Q: What does r2SCAN+rVV10 give for hexagonal La3SnN (No. 194)?
A: The first-neighbor distance r(La–N) is 2.53 Å and the first-neighbor distance r(La–Sn) is 3.56 Å.